[PBE+D3(BJ)] ScSbSTe2 [R3m], 2D sheet, 2 monolayers: energy of cleavage = 0.84 J/m²
[PBE+D3(BJ)] ordered MoS0.5Se1.5 [P2/m], 2D sheet, 2 monolayers: energy of cleavage = 0.56 J/m²